When La2Os2I (space group P63/mmc) is calculated with DFT (PBE), the crystal density is 8.89 g/cm3, the decomposition energy (negative if stable) is -36 meV/atom, the cohesive energy (E_coh) is 5.91 eV atom⁻¹ and the DOS(E_F) is 1.05 per eV per atom.